Within r²SCAN, MnPrSi₂ (space group Cmcm) is found to have an average Bader volume of Pr of 20.3 Å³, an average Bader volume of Mn of 14.0 Å³ and an average Bader volume of Si of 20.6 Å³.

Within r²SCAN, GdCrOS2 (space group C2/m) is found to have an average Bader volume of Gd of 15.0 Å³, an average Bader volume of Cr of 9.3 Å³, an average Bader volume of O of 11.8 Å³ and an average Bader volume of S of 22.4 Å³.

GeLiMgNa (space group F4̄3m) was studied in r²SCAN, where its average Bader volume of Na equals 9.2 Å³, its average Bader volume of Li equals 4.0 Å³, its average Bader volume of Mg equals 8.6 Å³ and its average Bader volume of Ge equals 52.0 Å³.

Within r²SCAN, ZrGaAl (space group Pnma) is found to have an average Bader volume of Zr of 16.2 Å³, an average Bader volume of Ga of 24.6 Å³ and an average Bader volume of Al of 12.1 Å³.

Within r2SCAN+U, C₄Fe₂Na₆O₁₆S (space group Fddd) is found to have an average Bader volume of Na of 8.5 Å³, an average Bader volume of Fe of 9.9 Å³, an average Bader volume of C of 3.3 Å³, an average Bader volume of S of 3.5 Å³ and an average Bader volume of O of 15.4 Å³.

BrPtSr₂ (space group P2₁/m) was studied in r2SCAN+rVV10, where its average Bader volume of Sr equals 20.9 Å³, its average Bader volume of Pt equals 37.1 Å³ and its average Bader volume of Br equals 39.5 Å³.

Within r²SCAN, CoCrGaNi (space group F4̄3m) is found to have an average Bader volume of Cr of 10.2 Å³, an average Bader volume of Co of 12.3 Å³, an average Bader volume of Ni of 12.6 Å³ and an average Bader volume of Ga of 12.0 Å³.

IrTiZn (space group P3̄m1) was studied in r²SCAN, where its average Bader volume of Ti equals 9.1 Å³, its average Bader volume of Ir equals 22.2 Å³ and its average Bader volume of Zn equals 12.3 Å³.

Se₄Ti₂V (space group Cm) was studied in r²SCAN, where its average Bader volume of Ti equals 10.5 Å³, its average Bader volume of V equals 11.1 Å³ and its average Bader volume of Se equals 27.1 Å³.

Within r²SCAN, GaMnPdPt (space group I4̄m2) is found to have an average Bader volume of Mn of 10.3 Å³, an average Bader volume of Pd of 16.6 Å³, an average Bader volume of Pt of 20.1 Å³ and an average Bader volume of Ga of 11.8 Å³.

Within r2SCAN+rVV10, CuScSeSrTe₂ (space group Cmcm) is found to have an average Bader volume of Sr of 19.5 Å³, an average Bader volume of Cu of 14.7 Å³, an average Bader volume of Sc of 11.5 Å³, an average Bader volume of Te of 39.0 Å³ and an average Bader volume of Se of 29.6 Å³.

Ag₃CsSe₄Zr (space group P4̄3m) was studied in r2SCAN+rVV10, where its average Bader volume of Cs equals 40.5 Å³, its average Bader volume of Ag equals 27.5 Å³, its average Bader volume of Zr equals 14.9 Å³ and its average Bader volume of Se equals 36.8 Å³.

Within r²SCAN, Pd₅Sb₃Sr₂ (space group Ibam) is found to have an average Bader volume of Sr of 19.1 Å³, an average Bader volume of Pd of 22.4 Å³ and an average Bader volume of Sb of 24.9 Å³.

C₁₄H₁₁FN₂OS (space group P1̄) was studied in r2SCAN+rVV10, where its average Bader volume of C equals 10.3 Å³, its average Bader volume of H equals 5.9 Å³, its average Bader volume of O equals 17.6 Å³, its average Bader volume of N equals 13.1 Å³, its average Bader volume of S equals 30.7 Å³ and its average Bader volume of F equals 16.2 Å³.

Within r²SCAN, V12Zn3Si (space group Pmmm) is found to have an average Bader volume of V of 12.3 Å³, an average Bader volume of Zn of 16.2 Å³ and an average Bader volume of Si of 18.0 Å³.

B₂MgO₆Si (space group R3̄) was studied in r²SCAN, where its average Bader volume of Mg equals 4.8 Å³, its average Bader volume of Si equals 2.5 Å³, its average Bader volume of B equals 1.4 Å³ and its average Bader volume of O equals 12.0 Å³.